First-principles data

formula & space group & case & theory & remark & result \\
\hline
BaAgNpO5 & C2/c & - & hybrid DFT (HSE06) & - & calculated least direct gap 2.43 eV; calculated band gap with spin-orbit coupling 2.09 eV; calculated least direct gap with spin-orbit coupling 2.16 eV \\
orthorhombic BaSi2 & Pnma & (100) surface, ending in Ba over Si, Ba and 3 Si & DFT (r2SCAN) & - & surface energy 0.55 J/m² \\
CuP4S3Br & P-1 & - & r2SCAN+rVV10 & - & layer thickness between outermost nuclei 16.09 Å; layer spacing in the crystal 15.08 Å; shortest contact between layers 3.52 Å \\
CaNb2O4 & Pbcm & Ca migration by the vacancy mechanism, charge: 2, path: the easiest & HSE06 on a learned potential's paths & - & migration barrier 0.68 eV \\
Ga2Al2PSb3 & C2 & - & DFT (r2SCAN) & - & volume 26.7 Å³ per atom \\
BaLa2Ag2In2 & R-3m & - & DFT (r2SCAN) & - & volume 31.3 Å³ per atom \\
KCoF4 & Cmcm & - & r2SCAN+U & - & field gradient Vzz (K) -1.48 ×10²¹ V/m²; field gradient's asymmetry (K) 0.76; quadrupole coupling size (K) 2.16 MHz; highest NQR line (K) 1.18 MHz; field gradient Vzz (Co) 14.9 ×10²¹ V/m²; field gradient's asymmetry (Co) 0.02 \\
TaI2Cl3 & P-1 & interstitial H atom (H_{i}) & r2SCAN+rVV10 with HSE06 band edges & - & zero phonon line (hole capture at charge 0) 1.46 eV; relaxation energy (hole capture at charge 0) 0.37 eV; mean phonon energy (hole capture at charge 0) 40 meV; classical barrier to nonradiative capture (hole capture at charge 0) 0.81 eV; emission peak if radiative (hole capture at charge 0) 1.09 eV; emission width at 300 K (hole capture at charge 0) 0.36 eV \\
BaAuGaSe3 & C2/m & - & DFT (r2SCAN) & - & volume 28.4 Å³ per atom \\
Sr2CaI6 & C2/m & freestanding sheet, 2-layer & vdW-DF2 & - & surface electron affinity 2.82 eV \\
ordered Sn0.5Si0.5As & P3m1 & - & r2SCAN+rVV10 & - & shear modulus 20 GPa; Young's modulus 48 GPa \\
Nb(110)/Al-terminated Ti2AlN(0001) & - & - & r2SCAN+rVV10 & this method failed its lab check & work of separation 3.81 J/m²; work of adhesion (at most twice the metal's surface energy) 3.81 J/m²; contact angle 57 degrees \\